Calculated properties

We ran r2SCAN meta-GGA on calcium scandium oxide (CaSc2O3) (space group Immm) and found that its volume of the conventional unit cell is 140.8 Å³ and its number of formula units Z is 2.